Computed values

Crystal  Symmetry  Case  Theory  Remark  Result
rhombohedral Fe4NiMgO8  R3m  -  r²SCAN+U and HSE06  -  highest longitudinal piezoelectric constant e 0.36 C/m2; piezoelectric coefficient d33 maximized over crystal orientation 1.9 pC/N; max. shear d coefficient 2.9 pC/N; absolute value of the hydrostatic piezoelectric charge coefficient 0.3 pC/N; maximum longitudinal piezoelectric voltage coefficient 18.9 mV m/N; max. thickness-mode k² 0.4 %
hexagonal CdTe  -  Cd-on-Te antisite defect  r²SCAN+rVV10 with HSE06 band edges  -  (2+/1+) double donor level above the valence band 0.85 eV; (2+/1+) double donor level below the conduction band 0.76 eV; (1+/0) donor level above the valence band 0.87 eV; (1+/0) donor level below the conduction band 0.74 eV; (0/1-) acceptor level above the valence band 1.45 eV; (0/1-) acceptor level below the conduction band 0.16 eV
orthorhombic PtMn3  Pmmn  -  r²SCAN + SOC  -  m_orb(Pt) for M ∥ b 0.030 μ_B
tetragonal Al2CuNiPt2Ti2  P-4m2  -3% uniaxial strain along [001]  MACE-MPA-0 (machine-learned potential)  -  lowest zone-centre optic mode frequency (negative when imaginary) -71.04 cm-1
orthorhombic GaZnCa2  Amm2  -  r²SCAN  -  lightness in the CIE L*a*b* color space 80; CIE 1976 a* coordinate 9; yellowness (b*) 1; chroma (C*ab) 9
Cl  Cmce  at 8 GPa  rVV10  -  lowest zone-centre optic mode frequency (negative when imaginary) 78.77 cm-1
monoclinic KSe3  C2  electrons in the conduction band  r²SCAN + SOC  The undoped crystal's own electrons and holes change the coefficient by 10 μV/K or more up to 10¹⁸ per cm³ at 600 K and up to 10¹⁹ at 900 K, and the second set's often at heavier doping and lower temperature too. Those values hang on the gap, and on giving electrons and holes the same relaxation time. r2SCAN usually makes a gap too narrow. HSE06 gives these bands a gap of 1.12 eV  max. power factor/τ (Seebeck magnitude ≥ 100 μV/K, T = 300 K) 12 ×10¹⁰ W/(m K² s)
trigonal Mo3TaSe7Te  P3m1  neutral Se-on-Mo antisite defect (site 2 of 3), 36-atom cell  LDA  -  DOS within ~0.4 eV of EF 0.342 states/eV per atom
MgTl2SiSe4  I-42m  -  PBEsol  -  hole effective mass (harmonic mean over directions) 0.506 m0; GH 13.16 GPa; Hill Young's modulus EH 34.64 GPa; C11 47.51 GPa; C12 19.66 GPa
UAu2Ge2  I4/mmm  -  r²SCAN-L  not the ground state  DOS within ~0.2 eV of EF 0.472 states/eV per atom; degree of spin polarisation around EF 46.19 %; max. atomic spin moment ms 2.669 μ_B
hexagonal Sn8Ir  P-62m  -  PET-OMat-S (machine-learned potential)  -  GH 7.11 GPa; Hill Young's modulus EH 20.07 GPa; C11 38.52 GPa; C12 33.50 GPa; C13 34.31 GPa; C33 71.24 GPa
rhombohedral Ti3WP6O24  R3  Cl atom occupying an O lattice site, site 9b at 0.18 0.72 0.83  r²SCAN with HSE06 band edges  further charges may be stable  no. of unpaired e⁻ (charge +1) 0.00; no. of unpaired e⁻ (charge 0) 1
orthorhombic HfCu2Fr2Se4  C222  -  r²SCAN+rVV10  -  3d-projected electron count per Cu site in the occupied bands 9.8; centre of gravity of the occupied Cu 3d states with respect to the top of the valence band -1.52 eV; 5d-projected electron count per Hf site in the occupied bands 3.0; 4p-projected electron count per Se site in the occupied bands 4.8; centre of gravity of the occupied Se 4p states with respect to the top of the valence band -2.49 eV
trigonal V4Ti2O9  P-3c1  -  HSE06  -  theoretical VBM–CBM gap 1.63 eV
tetragonal NiCu5Pt2  I4/mmm  -1% biaxial strain in the (100) plane  PBEsol  without LO-TO splitting  highest-frequency Γ mode without LO–TO splitting 272 cm-1
FrNaCdSe2  I-4m2  -  r²SCAN+rVV10  -  4d-projected electron count per Cd site in the occupied bands 10; centre of gravity of the occupied Cd 4d states with respect to the top of the valence band -7.83 eV; 4p-projected electron count per Se site in the occupied bands 5.2; centre of gravity of the occupied Se 4p states with respect to the top of the valence band -1.18 eV
orthorhombic Ga3InCa  Pmn21  -  r²SCAN  -  bulk modulus K 54 GPa
orthorhombic Al3Fe5  Cmmm  -0.75% uniaxial strain along [001]  PBEsol  -  mean atomic volume 11.1 Å^3/atom
LaTc3O12  R3c  -  r²SCAN  -  heat of formation -1.86 eV atom⁻¹
rhombohedral Ni3CdCs4F12  R-3m  -  r²SCAN+U  -  energy above the hull (EAH) 0.0 meV/atom; ρ_calc 5.21 g/cm3
monoclinic Mo3TiGe8  Pm  -  r²SCAN  -  heat of formation -0.17 eV atom⁻¹
rhombohedral Sc3Na3TeS8  R-3m  -  r²SCAN  -  mean atomic volume 21.8 Å^3/atom
amorphous La18.18O63.64Si18.18  -  vanadium atom occupying a La site, mean over sites, Fermi level at the valence band's top, against bcc V and double hcp La  r²SCAN  the same calculation in HSE06 failed its lab check; a learned potential made the glass  formation energy of the defect with charge +2 1.27 eV; formation energy of the defect with charge +1 2.49 eV; formation energy of the defect with charge 0 4.63 eV; formation energy of the defect with charge -1 7.85 eV
monoclinic PuCa5Te6  C2/m  -  HSE06  -  theoretical minimum direct energy gap 0.36 eV
cubic GaIrTiBa  F-43m  -  PET-OMAD-S (machine-learned potential)  -  heat of formation 0.15 eV atom⁻¹
CsNaRu2O8  C2/m  -  r²SCAN shifted to the HSE06 gap  -  refractive index n at 44° from [100] (λ = 589 nm) 1.93; principal refractive index at 589 nm (43° from b) 1.93; refractive index at 589 nm at 17° to the c axis 2.00
TiVCAs  P-6m2  -  r²SCAN  -  λ at the reflectance dip 420 nm; dip reflectivity R_dip 41 %
huttonite (ThSiO4)  -  -  r²SCAN  -  NN Si–O separation 1.62 Å; NN Th–O separation 2.39 Å
monoclinic NbP2  C2/m  -  SCAN  doubtful: it includes the strain energy of another functional's geometry  heat of formation -0.75 eV atom⁻¹
orthorhombic Ga2O3  Cmc21  -  r²SCAN  -  mean net atomic charge of Ga from Bader analysis 1.97 e; mean net atomic charge of O from Bader analysis -1.31 e
AgCuAl2Te4  I-4  holes  r²SCAN + SOC  -  Seebeck coefficient S at T = 900 K and doping concentration 1e+18 cm⁻³ 652 uV/K; Seebeck coefficient S at T = 900 K and doping concentration 1e+19 cm⁻³ 454 uV/K; Seebeck coefficient S at T = 900 K and doping concentration 1e+20 cm⁻³ 265 uV/K; Seebeck coefficient S at T = 900 K and doping concentration 1e+21 cm⁻³ 115 uV/K
SrPd5Ga2  Immm  +1.2% biaxial strain in the (100) plane  HSE06  -  mean atomic volume 18.2 Å^3/atom